First-principles data

## Sc2FeRh5B2 (space group #127)
DFT (r2SCAN) results
energy above hull (E_hull): 0.0 meV per atom
crystal binding energy relative to isolated atoms: 6.04 eV per atom
electronic density of states at the Fermi level N(EF): 0.27 per eV per atom
unrenormalised electronic heat capacity coefficient: 6.4 mJ/(mol K²)
crystallographic density Dx: 8.65 g/cm^3

## CsCr(PO4)2 (space group #147)
r2SCAN+U results
energy above hull (E_hull): 100 meV per atom
electronic density of states at the Fermi level N(EF): 0.24 per eV per atom
unrenormalised electronic heat capacity coefficient: 6.7 mJ/(mol K²)
crystallographic density Dx: 3.42 g/cm^3

## Sc3MoC4 (space group Immm)
DFT (r2SCAN) results
energy above hull (E_hull): 80 meV per atom
crystal binding energy relative to isolated atoms: 6.51 eV per atom
electronic density of states at the Fermi level N(EF): 0.33 per eV per atom
unrenormalised electronic heat capacity coefficient: 6.24 mJ/(mol K²)
crystallographic density Dx: 4.85 g/cm^3

## Gd3BiRh4O14 (space group #166)
DFT (r2SCAN) results
energy above hull (E_hull): 0.0 meV per atom
crystal binding energy relative to isolated atoms: 5.43 eV per atom
electronic density of states at the Fermi level N(EF): 0.20 per eV per atom
unrenormalised electronic heat capacity coefficient: 10.6 mJ/(mol K²)
crystallographic density Dx: 8.23 g/cm^3
E_form (SOC): -1.958 eV per atom

## Ba6BiSe4 (space group #63)
r2SCAN+rVV10 results
energy above hull (E_hull): 32 meV per atom
crystal binding energy relative to isolated atoms: 4.42 eV per atom
electronic density of states at the Fermi level N(EF): 0.12 per eV per atom
unrenormalised electronic heat capacity coefficient: 3.0 mJ/(mol K²)
crystallographic density Dx: 5.17 g/cm^3
E_form (SOC): -1.987 eV per atom

## MnNiRuSi (space group F-43m)
DFT (r2SCAN) results
energy above hull (E_hull): 71 meV per atom
crystal binding energy relative to isolated atoms: 5.18 eV per atom
electronic density of states at the Fermi level N(EF): 0.31 per eV per atom
unrenormalised electronic heat capacity coefficient: 2.88 mJ/(mol K²)
crystallographic density Dx: 8.21 g/cm^3

## Sc2Mo4In3C3 (space group C2/c)
DFT (r2SCAN) results
energy above hull (E_hull): 1 meV per atom
crystal binding energy relative to isolated atoms: 5.40 eV per atom
electronic density of states at the Fermi level N(EF): 0.51 per eV per atom
unrenormalised electronic heat capacity coefficient: 14.3 mJ/(mol K²)
crystallographic density Dx: 7.62 g/cm^3

## La2Rh4Ge3 (space group #64)
DFT (r2SCAN) results
energy above hull (E_hull): 79 meV per atom
crystal binding energy relative to isolated atoms: 5.46 eV per atom
electronic density of states at the Fermi level N(EF): 0.42 per eV per atom
unrenormalised electronic heat capacity coefficient: 9.00 mJ/(mol K²)
crystallographic density Dx: 9.25 g/cm^3

## NiAsS (space group #31)
DFT (r2SCAN) results
energy above hull (E_hull): 0.0 meV per atom
crystal binding energy relative to isolated atoms: 3.87 eV per atom
electronic density of states at the Fermi level N(EF): 0.46 per eV per atom
unrenormalised electronic heat capacity coefficient: 3.27 mJ/(mol K²)
crystallographic density Dx: 5.81 g/cm^3
measured: NiAsS (gersdorffite, P213): density = 5.9 g/cm³ (average for mineral)

## Ca8AgN4 (space group #87)
DFT (r2SCAN) results
energy above hull (E_hull): 71 meV per atom
crystal binding energy relative to isolated atoms: 3.74 eV per atom
electronic density of states at the Fermi level N(EF): 0.24 per eV per atom
unrenormalised electronic heat capacity coefficient: 7.3 mJ/(mol K²)
crystallographic density Dx: 2.88 g/cm^3

## La4InSbN (space group #63)
r2SCAN+rVV10 results
energy above hull (E_hull): 106 meV per atom
crystal binding energy relative to isolated atoms: 4.97 eV per atom
electronic density of states at the Fermi level N(EF): 0.68 per eV per atom
unrenormalised electronic heat capacity coefficient: 11.13 mJ/(mol K²)
crystallographic density Dx: 6.43 g/cm^3
E_form (SOC): -1.091 eV per atom

## Y6Ge2BiTe3 (space group C2/m)
r2SCAN+rVV10 results
energy above hull (E_hull): 2 meV per atom
crystal binding energy relative to isolated atoms: 5.11 eV per atom
electronic density of states at the Fermi level N(EF): 0.20 per eV per atom
unrenormalised electronic heat capacity coefficient: 5.8 mJ/(mol K²)
crystallographic density Dx: 6.20 g/cm^3
E_form (SOC): -1.421 eV per atom

## Ni3InAl2 (space group P4/mmm)
DFT (r2SCAN) results
energy above hull (E_hull): 39 meV per atom
crystal binding energy relative to isolated atoms: 4.41 eV per atom
electronic density of states at the Fermi level N(EF): 0.35 per eV per atom
unrenormalised electronic heat capacity coefficient: 4.92 mJ/(mol K²)
crystallographic density Dx: 7.42 g/cm^3

## Sc4GeSe3 (space group #139)
DFT (r2SCAN) results
energy above hull (E_hull): 0.0 meV per atom
crystal binding energy relative to isolated atoms: 5.11 eV per atom
electronic density of states at the Fermi level N(EF): 0.41 per eV per atom
unrenormalised electronic heat capacity coefficient: 7.84 mJ/(mol K²)
crystallographic density Dx: 4.95 g/cm^3

## Ni2InGe (space group #11)
DFT (r2SCAN) results
energy above hull (E_hull): 48 meV per atom
crystal binding energy relative to isolated atoms: 4.10 eV per atom
electronic density of states at the Fermi level N(EF): 0.39 per eV per atom
unrenormalised electronic heat capacity coefficient: 3.64 mJ/(mol K²)
crystallographic density Dx: 8.35 g/cm^3

## MnPt7Sb2 (space group I4/mmm)
DFT (r2SCAN) results
energy above hull (E_hull): 12 meV per atom
crystal binding energy relative to isolated atoms: 5.21 eV per atom
electronic density of states at the Fermi level N(EF): 0.44 per eV per atom
unrenormalised electronic heat capacity coefficient: 10.3 mJ/(mol K²)
crystallographic density Dx: 15.7 g/cm^3
E_form (SOC): -0.364 eV per atom

## Eu2BiH (space group #129)
r2SCAN+rVV10 results
energy above hull (E_hull): 0.0 meV per atom
crystal binding energy relative to isolated atoms: 3.42 eV per atom
electronic density of states at the Fermi level N(EF): 0.35 per eV per atom
unrenormalised electronic heat capacity coefficient: 3.28 mJ/(mol K²)
crystallographic density Dx: 8.39 g/cm^3
E_form (SOC): -0.991 eV per atom

## Y2AuZn2 (space group C2/m)
DFT (r2SCAN) results
energy above hull (E_hull): 83 meV per atom
crystal binding energy relative to isolated atoms: 3.49 eV per atom
electronic density of states at the Fermi level N(EF): 0.79 per eV per atom
unrenormalised electronic heat capacity coefficient: 9.30 mJ/(mol K²)
crystallographic density Dx: 7.70 g/cm^3
E_form (SOC): -0.591 eV per atom

## BaNi2Ga (space group #166)
DFT (r2SCAN) results
energy above hull (E_hull): 0.0 meV per atom
crystal binding energy relative to isolated atoms: 3.86 eV per atom
electronic density of states at the Fermi level N(EF): 0.47 per eV per atom
unrenormalised electronic heat capacity coefficient: 4.44 mJ/(mol K²)
crystallographic density Dx: 6.48 g/cm^3

## Sc2Au8Zn (space group Immm)
DFT (r2SCAN) results
energy above hull (E_hull): 55 meV per atom
crystal binding energy relative to isolated atoms: 3.86 eV per atom
electronic density of states at the Fermi level N(EF): 0.36 per eV per atom
unrenormalised electronic heat capacity coefficient: 9.2 mJ/(mol K²)
crystallographic density Dx: 14.51 g/cm^3
E_form (SOC): -0.515 eV per atom

## CsSn4O8 (space group I4/m)
DFT (r2SCAN) results
energy above hull (E_hull): 40 meV per atom
crystal binding energy relative to isolated atoms: 4.58 eV per atom
electronic density of states at the Fermi level N(EF): 0.09 per eV per atom
unrenormalised electronic heat capacity coefficient: 2.9 mJ/(mol K²)
crystallographic density Dx: 6.39 g/cm^3
E_form (SOC): -1.771 eV per atom

## TaNbIr6 (space group P4/mmm)
DFT (r2SCAN) results
energy above hull (E_hull): 6 meV per atom
crystal binding energy relative to isolated atoms: 7.85 eV per atom
electronic density of states at the Fermi level N(EF): 0.28 per eV per atom
unrenormalised electronic heat capacity coefficient: 5.28 mJ/(mol K²)
crystallographic density Dx: 19.99 g/cm^3
E_form (SOC): -0.709 eV per atom

## Sc2Pt9Ge (space group #123)
DFT (r2SCAN) results
energy above hull (E_hull): 58 meV per atom
crystal binding energy relative to isolated atoms: 6.08 eV per atom
electronic density of states at the Fermi level N(EF): 0.56 per eV per atom
unrenormalised electronic heat capacity coefficient: 16.0 mJ/(mol K²)
crystallographic density Dx: 17.05 g/cm^3
E_form (SOC): -0.795 eV per atom

## SrIrGe (space group #198)
DFT (r2SCAN) results
energy above hull (E_hull): 23 meV per atom
crystal binding energy relative to isolated atoms: 4.92 eV per atom
electronic density of states at the Fermi level N(EF): 0.71 per eV per atom
unrenormalised electronic heat capacity coefficient: 4.98 mJ/(mol K²)
crystallographic density Dx: 8.14 g/cm^3
E_form (SOC): -0.633 eV per atom

## Zr5GeSb2 (space group #140)
DFT (r2SCAN) results
energy above hull (E_hull): 1 meV per atom
crystal binding energy relative to isolated atoms: 5.52 eV per atom
electronic density of states at the Fermi level N(EF): 0.58 per eV per atom
unrenormalised electronic heat capacity coefficient: 11.04 mJ/(mol K²)
crystallographic density Dx: 7.55 g/cm^3
E_form (SOC): -0.843 eV per atom

## Zn7Al6 (space group R-3m)
DFT (r2SCAN) results
energy above hull (E_hull): 88 meV per atom
crystal binding energy relative to isolated atoms: 2.36 eV per atom
electronic density of states at the Fermi level N(EF): 0.32 per eV per atom
unrenormalised electronic heat capacity coefficient: 9.8 mJ/(mol K²)
crystallographic density Dx: 5.14 g/cm^3

## SrPtSb (space group #194)
r2SCAN+rVV10 results
energy above hull (E_hull): 10 meV per atom
crystal binding energy relative to isolated atoms: 4.68 eV per atom
electronic density of states at the Fermi level N(EF): 0.53 per eV per atom
unrenormalised electronic heat capacity coefficient: 3.75 mJ/(mol K²)
crystallographic density Dx: 8.41 g/cm^3
E_form (SOC): -1.030 eV per atom

## Sr2AgIn3Sn4 (space group #115)
DFT (r2SCAN) results
energy above hull (E_hull): 99 meV per atom
crystal binding energy relative to isolated atoms: 2.98 eV per atom
electronic density of states at the Fermi level N(EF): 0.28 per eV per atom
unrenormalised electronic heat capacity coefficient: 6.6 mJ/(mol K²)
crystallographic density Dx: 6.21 g/cm^3
E_form (SOC): -0.310 eV per atom

## Sn6Te3SeS2 (space group #12)
r2SCAN+rVV10 results
energy above hull (E_hull): 56 meV per atom
crystal binding energy relative to isolated atoms: 3.44 eV per atom
electronic density of states at the Fermi level N(EF): 0.007 per eV per atom
unrenormalised electronic heat capacity coefficient: 0.20 mJ/(mol K²)
crystallographic density Dx: 6.08 g/cm^3
E_form (SOC): -0.328 eV per atom

## DyPtGe (space group #62)
DFT (r2SCAN) results
remark: 4f levels left out
energy above hull (E_hull): 8 meV per atom
electronic density of states at the Fermi level N(EF): 0.40 per eV per atom
unrenormalised electronic heat capacity coefficient: 2.82 mJ/(mol K²)
crystallographic density Dx: 12.38 g/cm^3
E_form (SOC): -1.225 eV per atom

## Cu4Zn5 (space group #139)
DFT (r2SCAN) results
energy above hull (E_hull): 35 meV per atom
crystal binding energy relative to isolated atoms: 2.63 eV per atom
electronic density of states at the Fermi level N(EF): 0.22 per eV per atom
unrenormalised electronic heat capacity coefficient: 4.68 mJ/(mol K²)
crystallographic density Dx: 8.50 g/cm^3

## ZrTeS (space group #156)
r2SCAN+rVV10 results
energy above hull (E_hull): 7 meV per atom
crystal binding energy relative to isolated atoms: 5.27 eV per atom
electronic density of states at the Fermi level N(EF): 0.04 per eV per atom
unrenormalised electronic heat capacity coefficient: 0.30 mJ/(mol K²)
crystallographic density Dx: 5.15 g/cm^3
E_form (SOC): -1.417 eV per atom